C18H22N4O4 (P-1) by r2SCAN+rVV10 => K/G 2.12, longitudinal sound velocity 4.78 km/s, shear sound velocity 2.57 km/s, average sound speed v_avg 2.87 km/s, Debye characteristic temperature 417 K, minimum lattice thermal conductivity κ_min 1.3 W/mK
tetragonal Ag4PtPd5 (#123) by r2SCAN meta-GGA => volume 15.8 Å3/atom
MoMnFe (Imma) by r2SCAN meta-GGA => N(EF) 0.89 per eV per atom
trigonal HfMgF6 (#163) by DFT (PBEsol) => lowest photon energy hν with α ≥ 10 μm⁻¹ 7.758 eV, reflectance (589 nm) 3.768 %, n(589 nm) 1.482, absorption index k at 589 nm 0.000, n(193 nm) 1.672, absorption index k at 193 nm 0.000
monoclinic WYN3 (#11) by r2SCAN meta-GGA => cohesive energy per atom with spin-orbit coupling (SOC) 6.39 eV/atom
Sb(0001) on ZrO2(100) (polar orthorhombic hafnia structure) by r2SCAN+rVV10 (remark: this method failed a lab check: a work of adhesion's change between two substrates) => ideal work of separation 0.37 J m⁻², effective work of adhesion min(W_sep, 2γ_metal) 0.37 J m⁻², wetting angle θ 77 degrees
amorphous HfCu (atomic ratio Hf:Cu = 58:42) by r2SCAN meta-GGA (remark: a learned potential made the glass) => ρ 12.2 g/cm^3
Sr3Ga10TiO20 (C2/m) by HSE06 hybrid DFT => calculated min. direct gap 4.61 eV, calculated band gap including spin-orbit coupling 4.58 eV